Simulation summary

compound  space group  method  result
La2MgPt3P4  No. 115  r2SCAN  electric field gradient Vzz at La 2.14 ×10²¹ V/m²; EFG asymmetry (La) 0.09; absolute value of eQV_zz/h at the lanthanum nucleus 10.7 MHz; highest NQR transition frequency for La 2.28 MHz; electric field gradient Vzz at Mg -0.13 ×10²¹ V/m²; EFG asymmetry (Mg) 0.00
NaCo2CrF8  No. 65  r²SCAN+U  electric field gradient Vzz at Na -1.43 ×10²¹ V/m²; EFG asymmetry (Na) 0.84; absolute value of eQV_zz/h at the sodium nucleus 3.60 MHz; highest NQR transition frequency for Na 2.00 MHz; electric field gradient Vzz at Co -9.60 ×10²¹ V/m²; EFG asymmetry (Co) 0.20
La6FeAg2  P21/c  r2SCAN  electric field gradient Vzz at Fe 1.90 ×10²¹ V/m²; EFG asymmetry (Fe) 0.25; electric field gradient Vzz at Ag -2.48 ×10²¹ V/m²; EFG asymmetry (Ag) 0.84
BaIrAuGa2  No. 123  r2SCAN  electric field gradient Vzz at Ba 4.76 ×10²¹ V/m²; EFG asymmetry (Ba) 0.00; absolute value of eQV_zz/h at the barium nucleus 27.2 MHz; highest NQR transition frequency for Ba 13.6 MHz; electric field gradient Vzz at Ga -24.8 ×10²¹ V/m²; EFG asymmetry (Ga) 0.08
Fe3Co4Pt  P4/mmm  r2SCAN  electric field gradient Vzz at Co 1.19 ×10²¹ V/m²; EFG asymmetry (Co) 0.69; absolute value of eQV_zz/h at the cobalt nucleus 12.1 MHz; highest NQR transition frequency for Co 2.46 MHz
LaPd3Al5  No. 63  r2SCAN  electric field gradient Vzz at La -3.26 ×10²¹ V/m²; EFG asymmetry (La) 0.49; absolute value of eQV_zz/h at the lanthanum nucleus 16.2 MHz; highest NQR transition frequency for La 3.39 MHz
CoPd8  No. 139  r2SCAN  electric field gradient Vzz at Co 0.27 ×10²¹ V/m²; EFG asymmetry (Co) 0.00; absolute value of eQV_zz/h at the cobalt nucleus 2.76 MHz; highest NQR transition frequency for Co 0.592 MHz
Hf5Zn  P4/mmm  r2SCAN  electric field gradient Vzz at Zn -1.69 ×10²¹ V/m²; EFG asymmetry (Zn) 0.00; absolute value of eQV_zz/h at the zinc nucleus 4.97 MHz; highest NQR transition frequency for Zn 1.49 MHz
CoGa2O4  Imma  r²SCAN+U  electric field gradient Vzz at Co 10.8 ×10²¹ V/m²; EFG asymmetry (Co) 0.78; absolute value of eQV_zz/h at the cobalt nucleus 109 MHz; highest NQR transition frequency for Co 21.9 MHz
Ba5SrAu5  No. 12  r2SCAN  electric field gradient Vzz at Sr -0.53 ×10²¹ V/m²; EFG asymmetry (Sr) 0.73; absolute value of eQV_zz/h at the strontium nucleus 3.91 MHz; highest NQR transition frequency for Sr 0.622 MHz
BaSn2S5  Pccn  r²SCAN+rVV10  electric field gradient Vzz at Ba 6.19 ×10²¹ V/m²; EFG asymmetry (Ba) 0.32; absolute value of eQV_zz/h at the barium nucleus 35.3 MHz; highest NQR transition frequency for Ba 18.0 MHz; electric field gradient Vzz at Sn 2.59 ×10²¹ V/m²; EFG asymmetry (Sn) 0.23
Ti3Ni2Ga4  No. 12  r2SCAN  electric field gradient Vzz at Ni 1.68 ×10²¹ V/m²; EFG asymmetry (Ni) 0.33; absolute value of eQV_zz/h at the nickel nucleus 6.57 MHz; highest NQR transition frequency for Ni 3.34 MHz
La(BH4)3  No. 226  r2SCAN  electric field gradient Vzz at La 0.00 ×10²¹ V/m²; electric field gradient Vzz at B -0.152 ×10²¹ V/m²; EFG asymmetry (B) 0.00; absolute value of eQV_zz/h at the boron nucleus 0.149 MHz; highest NQR transition frequency for B 0.075 MHz; electric field gradient Vzz at H 1.74 ×10²¹ V/m²
Cs2CoBr4Cl2  No. 71  r²SCAN+U+rVV10  electric field gradient Vzz at Cl 20.8 ×10²¹ V/m²; EFG asymmetry (Cl) 0.07; absolute value of eQV_zz/h at the chlorine nucleus 41.0 MHz; highest NQR transition frequency for Cl 20.5 MHz
RbFeIrAs2  I-4m2  r2SCAN  electric field gradient Vzz at Rb -4.07 ×10²¹ V/m²; EFG asymmetry (Rb) 0.02; absolute value of eQV_zz/h at the rubidium nucleus 13.1 MHz; highest NQR transition frequency for Rb 6.57 MHz; EFG asymmetry (Fe) 0.06
La6SiP4  No. 63  r²SCAN+rVV10  electric field gradient Vzz at Si -2.29 ×10²¹ V/m²; EFG asymmetry (Si) 0.66
Tl2Zn3RhF12  No. 12  r2SCAN  electric field gradient Vzz at Tl 8.92 ×10²¹ V/m²; EFG asymmetry (Tl) 0.04; electric field gradient Vzz at Rh -25.5 ×10²¹ V/m²; EFG asymmetry (Rh) 0.18
SbSiTe3  R-3  r²SCAN+rVV10  electric field gradient Vzz at Sb 4.37 ×10²¹ V/m²; EFG asymmetry (Sb) 0.00; absolute value of eQV_zz/h at the antimony nucleus 57.3 MHz; highest NQR transition frequency for Sb 17.2 MHz; electric field gradient Vzz at Si -2.79 ×10²¹ V/m²; EFG asymmetry (Si) 0.00
Sr3BiAs  No. 59  r²SCAN+rVV10  electric field gradient Vzz at Bi -23.8 ×10²¹ V/m²; EFG asymmetry (Bi) 0.25; absolute value of eQV_zz/h at the bismuth nucleus 243 MHz; highest NQR transition frequency for Bi 40.3 MHz; electric field gradient Vzz at As -2.23 ×10²¹ V/m²; EFG asymmetry (As) 0.96
Cu4As  No. 87  r2SCAN  electric field gradient Vzz at Cu 1.80 ×10²¹ V/m²; EFG asymmetry (Cu) 0.61; absolute value of eQV_zz/h at the copper nucleus 9.57 MHz; highest NQR transition frequency for Cu 5.07 MHz; electric field gradient Vzz at As -3.01 ×10²¹ V/m²; EFG asymmetry (As) 0.00
C7H7IO2  P21  r²SCAN+rVV10  electric field gradient Vzz at I 108 ×10²¹ V/m²; EFG asymmetry (I) 0.17; absolute value of eQV_zz/h at the iodine nucleus 1793 MHz; highest NQR transition frequency for I 535 MHz
CuSO4·5H2O  No. 2  r²SCAN+U+rVV10  electric field gradient Vzz at S 0.90 ×10²¹ V/m²; EFG asymmetry (S) 0.48; absolute value of eQV_zz/h at the sulfur nucleus 1.51 MHz; highest NQR transition frequency for S 0.781 MHz
Co3Si  No. 59  r2SCAN  electric field gradient Vzz at Si 0.48 ×10²¹ V/m²; EFG asymmetry (Si) 0.94
SrLa2MgIr  No. 123  r2SCAN  electric field gradient Vzz at Sr -1.43 ×10²¹ V/m²; EFG asymmetry (Sr) 0.00; absolute value of eQV_zz/h at the strontium nucleus 10.5 MHz; highest NQR transition frequency for Sr 1.75 MHz
ZrAgIn  P63/mmc  r2SCAN  electric field gradient Vzz at Zr -11.2 ×10²¹ V/m²; EFG asymmetry (Zr) 0.00; absolute value of eQV_zz/h at the zirconium nucleus 47.8 MHz; highest NQR transition frequency for Zr 14.3 MHz; electric field gradient Vzz at Ag 4.35 ×10²¹ V/m²; EFG asymmetry (Ag) 0.00
BaVSe3  Cmc21  r²SCAN+rVV10  electric field gradient Vzz at Ba -4.65 ×10²¹ V/m²; EFG asymmetry (Ba) 0.98; absolute value of eQV_zz/h at the barium nucleus 26.5 MHz; highest NQR transition frequency for Ba 15.2 MHz; electric field gradient Vzz at V 5.46 ×10²¹ V/m²; EFG asymmetry (V) 0.50
SrPdAgIn  R3m  r2SCAN  electric field gradient Vzz at Sr -5.60 ×10²¹ V/m²; EFG asymmetry (Sr) 0.00; absolute value of eQV_zz/h at the strontium nucleus 41.3 MHz; highest NQR transition frequency for Sr 6.89 MHz; electric field gradient Vzz at Pd 8.79 ×10²¹ V/m²; EFG asymmetry (Pd) 0.00
SrNF  No. 12  r2SCAN  electric field gradient Vzz at Sr -3.89 ×10²¹ V/m²; EFG asymmetry (Sr) 0.54; absolute value of eQV_zz/h at the strontium nucleus 28.7 MHz; highest NQR transition frequency for Sr 4.66 MHz; electric field gradient Vzz at N 0.29 ×10²¹ V/m²; EFG asymmetry (N) 0.67
Ti8C3P2N3  P-3m1  r2SCAN  electric field gradient Vzz at P -3.43 ×10²¹ V/m²; EFG asymmetry (P) 0.00
ZrTi2ZnN  P4/mmm  r2SCAN  electric field gradient Vzz at N 0.70 ×10²¹ V/m²; EFG asymmetry (N) 0.00; absolute value of eQV_zz/h at the nitrogen nucleus 0.346 MHz; highest NQR transition frequency for N 0.260 MHz
Y6CuAl5  No. 65  r2SCAN  electric field gradient Vzz at Cu 0.21 ×10²¹ V/m²; EFG asymmetry (Cu) 0.61; absolute value of eQV_zz/h at the copper nucleus 1.12 MHz; highest NQR transition frequency for Cu 0.594 MHz
Ba2Rh2In  No. 71  r2SCAN  electric field gradient Vzz at In 17.3 ×10²¹ V/m²; EFG asymmetry (In) 0.42; absolute value of eQV_zz/h at the indium nucleus 324 MHz; highest NQR transition frequency for In 53.2 MHz